Calculated properties

r2SCAN with HSE06 band edges run on SrCaZnP2 [Cmc21], Pm on Ca's site (remark: 4f levels left out) finished: (+1/0) defect level above the top of the valence band = 0.97 eV, donor ionization energy (+1/0) = 0.03 eV
DD-RSH-CAM run on tetragonal ordered AgGa0.5Al0.5S2 [I-4], chromium on the gallium site finished: (+1/0) defect level above the top of the valence band = 0.24 eV, donor ionization energy (+1/0) = 3.09 eV, acceptor ionization energy (0/-1) = 1.49 eV, (0/-1) defect level below the bottom of the conduction band = 1.84 eV
HSE run on tetragonal Cu2MgO4 [I41/a], interstitial oxygen finished: (+2/+1) defect level above the top of the valence band = 0.05 eV, (+2/+1) defect level below the bottom of the conduction band = 2.06 eV, (+1/0) defect level above the top of the valence band = 0.70 eV, donor ionization energy (+1/0) = 1.42 eV
HSE run on cubic SrLa2O4 [Fd-3m], hydrogen interstitial finished: (+1/-1) defect level above the top of the valence band = 3.67 eV, (+1/-1) defect level below the bottom of the conduction band = 1.48 eV
r2SCAN with HSE06 band edges run on BaZn(BO3)F [P-6], N on O's site finished: (+1/0) defect level above the top of the valence band = 0.68 eV, donor ionization energy (+1/0) = 4.80 eV, acceptor ionization energy (0/-1) = 2.77 eV, (0/-1) defect level below the bottom of the conduction band = 2.71 eV
HSE run on ThNBr [P4/nmm], interstitial H finished: (+1/-1) defect level above the top of the valence band = 2.51 eV, (+1/-1) defect level below the bottom of the conduction band = 1.11 eV
HSE run on orthorhombic BaAuSF [Cmme], gold antisite on the barium site (remark: further charges may be stable) finished: (-1/-2) defect level above the top of the valence band = 2.18 eV, (-1/-2) defect level below the bottom of the conduction band = 0.17 eV
HSE run on cation-ordered rock-salt trilithium niobate, fluorine on the oxygen site, at (x, y, z) = (0.12, 0.12, 0.64), Wyckoff 24g finished: (+1/0) defect level above the top of the valence band = 4.42 eV, donor ionization energy (+1/0) = 1.22 eV, acceptor ionization energy (0/-1) = 4.79 eV, (0/-1) defect level below the bottom of the conduction band = 0.86 eV
HSE run on rhombohedral InGeTe3 [R-3], arsenic on the tellurium site finished: (+1/-1) defect level above the top of the valence band = 0.53 eV, (+1/-1) defect level below the bottom of the conduction band = 0.61 eV
HSE run on tetragonal ordered AlSb0.5As0.5 [I-42d], aluminum monovacancy (remark: further charges may be stable) finished: (+1/-1) defect level above the top of the valence band = 0.51 eV, (+1/-1) defect level below the bottom of the conduction band = 1.32 eV, (-1/-2) defect level above the top of the valence band = 0.93 eV, (-1/-2) defect level below the bottom of the conduction band = 0.90 eV, (-2/-3) defect level above the top of the valence band = 1.39 eV, (-2/-3) defect level below the bottom of the conduction band = 0.44 eV
HSE run on C-type yttrium sesquioxide, silicon on the yttrium site paired with silicon on the yttrium site (remark: the host may rearrange around Si_Y–Si_Y(0)) finished: (+2/0) defect level above the top of the valence band = 4.46 eV, (+2/0) defect level below the bottom of the conduction band = 1.20 eV
HSE run on YAuS2 [R-3m], F on S's site finished: (+1/0) defect level above the top of the valence band = 1.93 eV, donor ionization energy (+1/0) = 0.83 eV, acceptor ionization energy (0/-1) = 1.94 eV, (0/-1) defect level below the bottom of the conduction band = 0.82 eV
r2SCAN with HSE06 band edges run on rhombohedral ThNF (thorium nitride fluoride) [R-3m], hydrogen interstitial (remark: further charges may be stable) finished: (+1/-1) defect level above the top of the valence band = 1.67 eV, (+1/-1) defect level below the bottom of the conduction band = 1.62 eV
HSE run on orthorhombic C14H10N6S4Zn [P21212], phosphorus on the nitrogen site, 4c (0.05, 0.88, 0.98) finished: (+2/+1) defect level above the top of the valence band = 0.56 eV, (+2/+1) defect level below the bottom of the conduction band = 2.07 eV, (+1/0) defect level above the top of the valence band = 0.98 eV, donor ionization energy (+1/0) = 1.65 eV
HSE run on monoclinic AlVO4 (aluminium orthovanadate) [C2/m], vanadium monovacancy finished: acceptor ionization energy (0/-1) = 1.81 eV, (0/-1) defect level below the bottom of the conduction band = 2.07 eV, (-1/-2) defect level above the top of the valence band = 2.97 eV, (-1/-2) defect level below the bottom of the conduction band = 0.90 eV
r2SCAN+rVV10 with HSE06 band edges run on tetragonal ordered Cd0.5Zn0.5Te [I-42d], cadmium monovacancy finished: (-1/-2) defect level above the top of the valence band = 0.60 eV, (-1/-2) defect level below the bottom of the conduction band = 1.27 eV
HSE run on quartz-type germanium(IV) oxide, yttrium on the germanium site paired with silicon on the germanium site (remark: Si_Ge–Y_Ge can rearrange into a lower defect; the host may rearrange around Si_Ge–Y_Ge(+1)) finished: (+1/0) defect level above the top of the valence band = 1.11 eV, donor ionization energy (+1/0) = 4.36 eV
r2SCAN with HSE06 band edges run on tetragonal Ca4GeP4 [P42/nmc], phosphorus monovacancy (remark: further charges may be stable) finished: (+2/+1) defect level above the top of the valence band = 0.05 eV, (+2/+1) defect level below the bottom of the conduction band = 0.75 eV
DD-RSH-CAM run on monoclinic SrSiN2 [P21/c], nitrogen monovacancy, Wyck. 4e, frac. coords [0.29, 0.09, 0.92] (remark: further charges may be stable) finished: (+3/+2) defect level above the top of the valence band = 0.82 eV, (+3/+2) defect level below the bottom of the conduction band = 4.02 eV, (+2/+1) defect level above the top of the valence band = 1.10 eV, (+2/+1) defect level below the bottom of the conduction band = 3.74 eV, (+1/-1) defect level above the top of the valence band = 3.60 eV, (+1/-1) defect level below the bottom of the conduction band = 1.24 eV
r2SCAN with HSE06 band edges run on normal spinel Mg2TiO4 [Fd-3m], interstitial H finished: (+1/-1) defect level above the top of the valence band = 4.30 eV, (+1/-1) defect level below the bottom of the conduction band = 2.00 eV
DD-RSH-CAM run on cubic KSrCoH6 [F-43m], barium on the potassium site finished: (+1/0) defect level above the top of the valence band = 5.55 eV, donor ionization energy (+1/0) = 1.37 eV
HSE run on BaZrN2 [P4/nmm], N vacancy, site 2c at 0.25 0.25 0.68 (remark: further charges may be stable) finished: (+2/+1) defect level above the top of the valence band = 1.08 eV, (+2/+1) defect level below the bottom of the conduction band = 0.99 eV, (+1/0) defect level above the top of the valence band = 2.07 eV, donor ionization energy (+1/0) = 0.00 eV
r2SCAN with HSE06 band edges run on Ca3N2 [R-3c], Na on Ca's site finished: acceptor ionization energy (0/-1) = 0.46 eV, (0/-1) defect level below the bottom of the conduction band = 1.26 eV
HSE run on ZnAl2Te4 [I-4], Zn vacancy (remark: further charges may be stable) finished: acceptor ionization energy (0/-1) = 0.49 eV, (0/-1) defect level below the bottom of the conduction band = 1.96 eV, (-1/-2) defect level above the top of the valence band = 0.84 eV, (-1/-2) defect level below the bottom of the conduction band = 1.60 eV